DFT results

Crystal, Space group, Method, Result
Sc3Se, Pnma, r²SCAN, unit cell volume (Z = 4) 349.9 Å³
Ca2(PF6)2ClF, P-1, r²SCAN, unit cell volume (36 atoms) 474.8 Å³
Y₅B, No. 26, r²SCAN, unit cell volume 1380 Å³; number of formula units Z 8; volume per atom 28.76 Å³
Ti₄As₃, No. 220, r2SCAN+rVV10, unit cell volume 446.0 Å³; number of atoms in the cell 28; volume per atom 15.93 Å³
Ti3Co2Ga3, P-62m, PBEsol, unit cell volume 111.5 Å³; number of atoms in the cell 8
La2Pt5Si2, P4/mmm, r²SCAN, unit cell volume 168.3 Å³; number of atoms in the cell 9; volume per atom 18.70 Å³
ZrIrGe, No. 189, r²SCAN, unit cell volume (Z = 3) 150.1 Å³
MgZnO2, Pmc21, SevenNet-l3i5 (machine-learned potential), unit cell volume 98.69 Å³; number of atoms in the cell 8; volume per atom 12.34 Å³
In₅Ga₂As₂Sb₅, No. 160, r²SCAN, unit cell volume (hexagonal axes) 1322 Å³; number of formula units Z 3
ScNiZnAl, No. 216, r2SCAN+rVV10, unit cell volume (Z = 4) 232.0 Å³
AlVC₂, No. 186, PET-OMat-S (machine-learned potential), unit cell volume (8 atoms) 94.55 Å³
YTi₂Ni₉, No. 166, N12, unit cell volume (hexagonal axes) 449.9 Å³; number of atoms in the cell 36
SrCa3Ag4, P4/mmm, MACE-MPA-0 (machine-learned potential), unit cell volume 217.3 Å³; number of atoms in the cell 8; volume per atom 27.16 Å³
LaBiAl₂O₆, No. 155, PBE, unit cell volume (hexagonal axes) 335.3 Å³; number of atoms in the cell 30
BaAlO(BO₃), No. 56, r²SCAN, unit cell volume 850.1 Å³; number of formula units Z 8; volume per atom 15.18 Å³
TaWRu₆, No. 123, r2SCAN+SOC, unit cell volume (Z = 1) 114.4 Å³; volume per atom 14.30 Å³
Li₃H(NH₂)₂, No. 1, r²SCAN, unit cell volume 87.00 Å³; number of formula units Z 1
K₂CuBi, No. 63, r2SCAN+rVV10, unit cell volume 530.2 Å³; number of atoms in the cell 16
Heusler ZrCu₂Al, No. 225, PBEsol, unit cell volume 237.3 Å³; number of atoms in the cell 16
YScPt, No. 189, PBEsol, unit cell volume (9 atoms) 196.9 Å³
VBO₄, No. 82, r2SCAN+rVV10, unit cell volume 159.2 Å³; number of atoms in the cell 12
rutile-type ruthenia, -, BEEF-vdW, unit cell volume 64.86 Å³; number of atoms in the cell 6
BaRuP, No. 129, r2SCAN+rVV10, unit cell volume (6 atoms) 161.5 Å³; volume per atom 26.92 Å³
ScAuGe, No. 187, r²SCAN, unit cell volume 111.7 Å³; number of atoms in the cell 6